{"formula": "In2O5P", "sg": "P-1", "xc": "r²SCAN", "mean net atomic charge of In from Bader analysis [e]": 1.75, "mean net atomic charge of P from Bader analysis [e]": 3.88, "mean net atomic charge of O from Bader analysis [e]": -1.47}
{"formula": "BiIn2Zn2", "sg": "P4/mbm", "xc": "r²SCAN", "mean net atomic charge of Zn from Bader analysis [e]": -0.09, "mean net atomic charge of In from Bader analysis [e]": 0.20, "mean net atomic charge of Bi from Bader analysis [e]": -0.23}